formula; symmetry; method; remark; result
Cs3Al2H9; P63/mmc, No. 194; DFT (r2SCAN); -; unit-cell volume (28 atoms) 502.9 Å³
Ba5ZnIn4; P4/mmm, No. 123; DFT (r2SCAN); -; "volume of the unit cell 378.4 Å³; number of formula units Z 1"
K2MgGe; Cmcm, No. 63; r2SCANh; -; unit cell volume (16 atoms) 558.2 Å³
Sc2Ni; C2/m; DFT (r2SCAN); -; "volume of the conventional unit cell (Z = 4) 230.8 Å³; volume per atom 19.23 Å³"
Sr4Pt3AuAs4; P63/mmc; DFT-PBE; -; "conventional cell volume 589.3 Å³; number of atoms in the cell 24"
ordered Si0.5Ge0.1Sn0.4; I-4m2, No. 119; hybrid DFT (HSE06); -; cell volume V (20 atoms) 518.5 Å³
Ba4GeP; P4/mmm, No. 123; DFT (LDA); -; unit cell volume (6 atoms) 223.6 Å³
Sc2Se3 (scandium(III) selenide); Immm, No. 71; DFT-PBEsol; -; "volume of the unit cell 235.4 Å³; number of formula units Z 2"
Bi2Ti2O7 (bismuth pyrotitanate); P41212, No. 92; r2SCANh; -; volume of the conventional unit cell (Z = 4) 561.4 Å³
MgAuZn11; C2/m; DFT (r2SCAN); -; "unit cell volume 400.9 Å³; number of formula units Z 2"
Cd4BeSeTe4; I-4m2, No. 119; r2SCAN+rVV10+SOC; -; cell volume (Z = 2) 613.7 Å³
CoTeO3; Pnma; DFT-PBEsol; not the ground state; unit cell volume (20 atoms) 229.8 Å³